DFT results

r2SCAN+D4 predicts that tetragonal AlBaGaS₄ (space group P4/nbm) has a unit-cell volume (14 atoms) of 357.1 Å³.
r2SCAN gives A15 Cr₃Rh a unit-cell volume (8 atoms) of 96.46 Å³ and a volume per atom of 12.06 Å³.